DFT results

With r²SCAN+U, we obtain for tetragonal La4Mo2O11 (P4_2/n, #86) an average QTAIM atomic volume of La of 18.1 Å3, an average QTAIM atomic volume of Mo of 9.2 Å3 and an average QTAIM atomic volume of O of 13.5 Å3.
With r²SCAN+rVV10, we obtain for monoclinic PtV2S6 (C2/m, #12) an interband part of Im ε(ω) at a photon energy of 3 eV of 12 and an interband part of Im ε(ω) at a photon energy of 5 eV of 7.8.
Calculations on monoclinic Au8GaSi2 (C2/m, #12) with r²SCAN yield a density of states at the Fermi level of 0.25 per eV per atom.
With r²SCAN, we obtain for the (30-31) surface plane of hexagonal BaPd3Au2 (P6/mmm, #191) an E_vac − EF of 3.84 eV.